AuHf2V in #123 by PET-OMat-S (machine-learned potential) -> volume of the unit cell (Z = 1) 74.76 Å³
Al2CS in #160 by PBEsol -> volume of the unit cell (hexagonal axes, 12 atoms) 184.6 Å³, volume per atom 15.38 Å³
Si3V2Zn in #2 by r²SCAN -> volume of the unit cell 618.2 Å³, number of atoms in the cell 48, volume per atom 12.88 Å³
K2O2 in #64 by r²SCAN -> conventional cell volume 300.6 Å³, number of formula units Z 4